Compound, Symmetry, Method, Magnetic anisotropy ΔE [meV per magnetic atom]
monoclinic AgMnS₂, C2/m, r2SCAN + SOC, 0.16
monoclinic NaTlMnCl₄, P2₁/m, r2SCAN + SOC, 0.016